Crystal  Symmetry  Method  Result
trigonal Cl6Cr  No. 162  r2SCAN+D3(BJ)  unit cell volume (Z = 1) 153.4 Å³; volume per atom 21.91 Å³
monoclinic Al2AsBi2In  No. 8  DFT-PBEsol  cell volume (12 atoms) 363.8 Å³
triclinic Ba4N20Zr15  No. 2  DFT-r2SCAN  unit cell volume 549.5 Å³; number of formula units Z 1; volume per atom 14.09 Å³
monoclinic Bi3InSeTe5  No. 8  DFT-r2SCAN  volume of the unit cell (Z = 2) 689.2 Å³; volume per atom 34.46 Å³
monoclinic Co6GeSi3  No. 8  MACE-MPA-0 (machine-learned potential)  volume of the conventional unit cell 238.5 Å³; number of formula units Z 2
orthorhombic ordered InP0.5As0.5  No. 26  DFT-HSE06  unit cell volume 216.0 Å³; number of atoms in the cell 8
AgZnMn4Se8  F-43m  DFT-r2SCAN  unit cell volume (56 atoms) 1228 Å³
trigonal Al2Co2Si  No. 164  DFT-r2SCAN  cell volume V (5 atoms) 63.33 Å³; volume per atom 12.67 Å³
hexagonal potassium vanadium trifluoride  No. 176  DFT-PBE  volume of the unit cell 162.7 Å³; number of atoms in the cell 10
kesterite Cu2ZnGeS4  I-4  HSE06+D3  unit-cell volume 290.2 Å³; number of formula units Z 2
orthorhombic MgTe2Zn  No. 33  DFT-PBEsol  cell volume 489.6 Å³; number of formula units Z 4
orthorhombic Ag3InK2  No. 51  DFT-r2SCAN  volume of the unit cell (12 atoms) 339.7 Å³; volume per atom 28.31 Å³
cubic LiRhSbY  No. 216  AM05  unit cell volume (16 atoms) 282.8 Å³
NiIn2  Fddd  DFT-r2SCAN  unit-cell volume (Z = 16) 877.3 Å³
HfZr2S2Se4  P3m1  rev-vdW-DF2  unit-cell volume 216.9 Å³; number of atoms in the cell 9; volume per atom 24.10 Å³
tetragonal AgCuI2  No. 115  DFT-PBE  unit cell volume 129.3 Å³; number of atoms in the cell 4
hexagonal As4N3NaO6  No. 191  DFT (LDA)  unit cell volume (14 atoms) 211.6 Å³
zinc-blende GaP  F-43m  DFT-PBEsol  unit cell volume 160.8 Å³; number of formula units Z 4; volume per atom 20.09 Å³
monoclinic H8O12P2Zn3  No. 14  PBEsol+U  unit cell volume (Z = 2) 418.7 Å³
rhombohedral AlAs3Ga3P  No. 160  DFT-HSE06  unit-cell volume (hexagonal axes) 535.0 Å³; number of formula units Z 3
orthorhombic FeHfNb  No. 74  HISS  cell volume (Z = 4) 197.8 Å³
ZnNiCoScO5  P3m1  r2SCAN+U  unit cell volume 96.30 Å³; number of formula units Z 1
Na2ZnBr4  Pnma  DFT-PBEsol  conventional cell volume (Z = 4) 824.7 Å³; volume per atom 29.45 Å³
rhombohedral In2NbS2  No. 160  DFT-r2SCAN  unit-cell volume (hexagonal axes) 333.4 Å³; number of atoms in the cell 15
monoclinic Bi4Cr2Sn  No. 11  r2SCAN+rVV10  unit cell volume 1982 Å³; number of formula units Z 10
Ra4CaMn2MoO12  R3m  r2SCAN+U  unit-cell volume (hexagonal axes, Z = 3) 899.4 Å³
Zr5TaN5H2  R3m  DFT-r2SCAN  conventional cell volume (hexagonal axes) 431.7 Å³; number of atoms in the cell 39
GeSi7  P-4m2  GFN1-xTB (tight binding)  unit-cell volume 177.9 Å³; number of formula units Z 1
tetragonal ordered ZnS0.25Se0.25Te0.5  No. 115  DFT-PBEsol  unit cell volume 193.8 Å³; number of atoms in the cell 8; volume per atom 24.23 Å³
tetragonal Al8NiZr2  No. 123  DFT-r2SCAN  cell volume V (11 atoms) 180.8 Å³; volume per atom 16.44 Å³
orthorhombic GeSn2Te3  No. 71  DFT-PBEsol  cell volume (Z = 2) 351.4 Å³
AuScF6  Cmcm  r2SCAN+rVV10  volume of the unit cell (32 atoms) 491.5 Å³